Within r2SCAN+U and HSE06, TaFeMn2O6 in R3 is found to have a band center of the strongest IR absorption of 343 cm-1, an integrated intensity of the strongest infrared absorption band of 3179 km/mol, a total intensity of the IR-active modes of 11274 km/mol and a maximum polar LO phonon wavenumber of 789 cm-1.

ZnMgCd4S6 in P1 was studied in PET-OMat-S (machine-learned potential), where its K0 equals 56 GPa.

Ga2AgMg2 in P4/mbm was studied in DFT (r2SCAN), where its K0 equals 65 GPa.

Within DFT (r2SCAN), Ru6ZrP4 in P-6m2 is found to have a resistivity ρ at 300 K of 60.3 uOhm cm.